hexagonal TiB2 by DFT-PBE -> average DOS within approximately ±0.4 eV of the Fermi level 0.129 states/eV per atom, Hill shear modulus 256.4 GPa, Young's modulus (Voigt–Reuss–Hill average) 575.9 GPa, elastic modulus C11 652.6 GPa, elastic modulus C12 68.82 GPa, elastic modulus C13 104.9 GPa [lab value: shear modulus 263 GPa, Young's modulus 540 GPa (C32 hexagonal), C11 690 GPa (hexagonal, single crystal, 298 K), C12 48 GPa (single crystal, dynamic resonance), C13 93 GPa (single crystal, dynamic resonance)]
A15 GaNb3 by DFT-PBEsol -> average DOS within approximately ±0.4 eV of the Fermi level 1.271 states/eV per atom, highest Gamma-point phonon wavenumber of the calculated cell 202.1 cm⁻¹
TiN in P63/mmc, carbon-on-nitrogen substitution (C_N), site fraction 1/18 by DFT-PBEsol -> average DOS within approximately ±0.4 eV of the Fermi level 0.356 states/eV per atom
ordered Zr0.375Ti0.625Si in Pmm2, pressure: 2 GPa by DFT-r2SCAN -> average DOS within approximately ±0.4 eV of the Fermi level 0.514 states/eV per atom
Ti2PtNiSi2 in Pmn21, neutral Pt-on-Ti antisite (11-fold site), 24-atom cell by DFT-PBEsol -> average DOS within approximately ±0.4 eV of the Fermi level 0.594 states/eV per atom
B1 ZrN, sulfur-on-nitrogen substitution (S_N), site fraction 1/16 by DFT-PBE -> average DOS within approximately ±0.4 eV of the Fermi level 0.312 states/eV per atom
AgLi in P4/mmm, m/n superlattice, m = 3, n = 3 by DFT-r2SCAN (remark: doubtful) -> average DOS within approximately ±0.4 eV of the Fermi level 0.287 states/eV per atom
Ta2NbMoC3 in Pm by DFT-r2SCAN -> average DOS within approximately ±0.4 eV of the Fermi level 0.353 states/eV per atom, formation energy referenced to the R3m phases of Ta2Nb2C3 and Ta2Mo2C3 -6.804 meV atom⁻¹
Sn2CGe in R3m, phosphorus-on-germanium substitution (P_Ge), with 14.3% phosphorus by DFT-r2SCAN -> average DOS within approximately ±0.4 eV of the Fermi level 0.173 states/eV per atom
AgFe in P4/mmm by PW91 -> average DOS within approximately ±0.4 eV of the Fermi level 0.885 states/eV per atom, degree of spin polarisation around E_F -65.68 %, maximum local spin moment 2.745 Bohr magnetons
ordered Zr0.5Ti0.5 in P-3m1, m/n superlattice, m = 4, n = 4 by AM05 -> average DOS within approximately ±0.4 eV of the Fermi level 1.212 states/eV per atom
PdSb2 in Pa-3 by DFT-PBE -> average DOS within approximately ±0.4 eV of the Fermi level 0.372 states/eV per atom
ordered Ta0.5Nb0.5Al3 in Cmmm by DFT-PBE -> average DOS within approximately ±0.4 eV of the Fermi level 0.175 states/eV per atom, Hill shear modulus 104.8 GPa, Young's modulus (Voigt–Reuss–Hill average) 247.8 GPa, formation energy referenced to the I4/mmm phases of TaAl3 and NbAl3 -1.037 meV atom⁻¹, Poisson's ratio (Voigt–Reuss–Hill average) 0.182, v_L (polycrystal) 6.896 km s⁻¹
bcc V by DFT (LDA) -> average DOS within approximately ±0.4 eV of the Fermi level 1.562 states/eV per atom
bcc W by rev-vdW-DF2 -> average DOS within approximately ±0.4 eV of the Fermi level 0.498 states/eV per atom
hexagonal VB2 by DFT (LDA) -> average DOS within approximately ±0.4 eV of the Fermi level 0.366 states/eV per atom
MoCrTi4N6 in C2/m by DFT-r2SCAN -> average DOS within approximately ±0.4 eV of the Fermi level 0.356 states/eV per atom, degree of spin polarisation around E_F -9.24 %, maximum local spin moment 2.119 Bohr magnetons
Zn5CoO6 in P3m1, (0001) biaxial strain, ε = -1% by DFT-PBEsol (remark: doubtful) -> average DOS within approximately ±0.4 eV of the Fermi level 0.183 states/eV per atom, degree of spin polarisation around E_F -80.01 %
ordered TiTa0.5Nb0.5Al6 in Pmmm, +2% [100] uniaxial strain, lateral dimensions fixed by DFT-r2SCAN -> average DOS within approximately ±0.4 eV of the Fermi level 0.298 states/eV per atom, total energy per atom referenced to zero strain 4.524 meV atom⁻¹, uniaxial normal stress (compression negative) 4.635 GPa
VTi2B6 in R-3m by LAK -> average DOS within approximately ±0.4 eV of the Fermi level 0.258 states/eV per atom
LiMg2Ag3 in P-3m1 by DFT-PBEsol -> average DOS within approximately ±0.4 eV of the Fermi level 0.301 states/eV per atom, Hill shear modulus 25.07 GPa, Young's modulus (Voigt–Reuss–Hill average) 66.64 GPa, highest Gamma-point phonon wavenumber of the calculated cell 332.0 cm⁻¹, formation energy referenced to the Pm-3m phases of MgAg and LiAg -0.417 meV atom⁻¹, Poisson's ratio (Voigt–Reuss–Hill average) 0.329
InGaSb2 in C222 by DFT (LDA) -> average DOS within approximately ±0.4 eV of the Fermi level 0.401 states/eV per atom
alpha-Sn by revPBE -> average DOS within approximately ±0.4 eV of the Fermi level 0.067 states/eV per atom
rock salt HfC in Fm-3m by optB88-vdW -> average DOS within approximately ±0.4 eV of the Fermi level 0.142 states/eV per atom